- PtSmSn (No. 189): r2SCAN superconducting Tc at mu* = 0.10 in the absence of 4f moments 0.00 K, superconducting Tc at mu* = 0.16 in the absence of 4f moments 0.00 K